rhombohedral ordered Ge0.9Si0.1 (R3m) was studied in DFT-r2SCAN, where its unit cell volume (hexagonal axes, 30 atoms) equals 675.6 Å³.

VSbO5 (P4/nmm) was studied in PET-OMat-S+D3(BJ) (machine-learned potential), where its cell volume equals 191.0 Å³, its number of atoms in the cell equals 14 and its volume per atom equals 13.64 Å³.

Li3Ni3FeO8 (P-1) was studied in r2SCAN+U, where its unit cell volume equals 136.2 Å³ and its number of formula units Z equals 1.

monoclinic As1 Mg2 P3 Pb2 (C2) was studied in DFT-PBEsol, where its conventional cell volume equals 430.0 Å³ and its number of formula units Z equals 2.

Within DFT-PBEsol, rhombohedral Bi1 Li3 S3 (R3c) is found to have a unit cell volume (hexagonal axes, 42 atoms) of 801.1 Å³.

monoclinic ordered GaP0.8Sb0.1As0.1 (Pm) was studied in MACE-MPA-0 (machine-learned potential), where its unit-cell volume equals 438.5 Å³ and its number of atoms in the cell equals 20.

cubic Ga2 Rh1 Ru1 (Fm-3m) was studied in WC, where its volume of the conventional unit cell (16 atoms) equals 215.1 Å³.

Within EAM (force field), WAu4 (I4/m) is found to have a cell volume V of 173.7 Å³, a number of atoms in the cell of 10 and a volume per atom of 17.37 Å³.

Within DFT-r2SCAN, cubic Ni7 Si1 (Fm-3m) is found to have a unit cell volume of 335.7 Å³ and a number of formula units Z of 4.

Within r2SCAN+U, monoclinic Bi3 Cu2 O14 Sb3 (C2/m) is found to have a unit-cell volume (44 atoms) of 559.2 Å³.

Within DFT (LDA), Pb2SnSTe2 (P-3m1) is found to have a cell volume V (6 atoms) of 173.2 Å³.

cubic Al1 Co1 Cu1 Ni1 (F-43m) was studied in PET-OMat-S (machine-learned potential) (remark: not the ground state), where its unit cell volume equals 185.9 Å³ and its number of formula units Z equals 4.

Within SevenNet-l3i5 (machine-learned potential), tetragonal Ag2 O4 Pb1 Pd1 (I-4m2) is found to have a cell volume V of 228.9 Å³, a number of formula units Z of 2 and a volume per atom of 14.31 Å³.

Within r2SCAN+SOC, tetragonal Cu1 Ir1 Mg4 (I422) is found to have a unit cell volume (12 atoms) of 215.6 Å³.

monoclinic Ge1 S1 Se9 Zr4 (Cm) was studied in rev-vdW-DF2, where its volume of the conventional unit cell (Z = 2) equals 737.3 Å³ and its volume per atom equals 24.58 Å³.

orthorhombic C6H8Cl2F3N3 (Cmcm) was studied in r2SCAN+rVV10, where its unit-cell volume (Z = 4) equals 908.2 Å³ and its volume per atom equals 10.32 Å³.

rock-salt CaO (Fm-3m) was studied in DFT-PBEsol, where its conventional cell volume (8 atoms) equals 108.4 Å³ and its volume per atom equals 13.55 Å³.

triclinic C9H11NO3 (P1) was studied in HSE06+D3(BJ), where its volume of the unit cell equals 219.7 Å³ and its number of atoms in the cell equals 24.

tetragonal Sc5 Se4 Sn1 (I4/m) was studied in PET-OMat-S (machine-learned potential), where its volume of the unit cell equals 432.8 Å³ and its number of atoms in the cell equals 20.

ZrIr2Zn (Fm-3m) was studied in DFT (LDA), where its unit cell volume equals 239.8 Å³ and its number of formula units Z equals 4.

cubic Ni1 Sc1 (Pm-3m) was studied in MACE-MPA-0 (a learned potential that was trained on PBE), at its own relaxed structure and not DFT's, where its unit cell volume (2 atoms) equals 32.00 Å³.

Within DFT-PBEsol, orthorhombic Cd1 Hf1 (Cmcm) is found to have a unit cell volume (Z = 4) of 166.8 Å³.

hexagonal Ga1 La1 Pt2 (P63/mmc) was studied in DFT-r2SCAN, where its cell volume (Z = 2) equals 166.1 Å³.

Within r2SCAN+rVV10, (I2)(AsF6) (C2/m) is found to have a conventional cell volume of 682.2 Å³ and a number of atoms in the cell of 36.

Within rigid-ion Morse (force field), rhombohedral Al1 O3 Sc1 (R32) is found to have a conventional cell volume (hexagonal axes) of 303.0 Å³, a number of formula units Z of 6 and a volume per atom of 10.10 Å³.

Within DFT-PBEsol, triclinic Ag1 Al1 Hg2 S2 Se2 (P1) is found to have a volume of the conventional unit cell (16 atoms) of 395.4 Å³.

orthorhombic Cr1 F48 Ge7 Sn8 (Fmmm) was studied in r2SCAN0, where its volume of the unit cell (Z = 4) equals 4562 Å³.

cubic Se (Pm-3m) was studied in PBE+D3(BJ), where its volume of the conventional unit cell (1 atom) equals 21.68 Å³.

Within DFT-r2SCAN, orthorhombic Al1 Ga2 N3 (Imm2) is found to have a cell volume (Z = 2) of 132.6 Å³ and a volume per atom of 11.05 Å³.

tetragonal In1 La1 Mg2 Sn1 (I4mm) was studied in DFT-r2SCAN, where its conventional cell volume (10 atoms) equals 266.2 Å³ and its volume per atom equals 26.62 Å³.

Within DFT-r2SCAN, hexagonal Ag1 Cs1 S1 (P-6m2) is found to have a volume of the conventional unit cell (Z = 1) of 88.72 Å³.

Within DFT-r2SCAN, cubic Mg1 Ni3 O4 (Pm-3n) is found to have a cell volume (16 atoms) of 147.0 Å³ and a volume per atom of 9.187 Å³.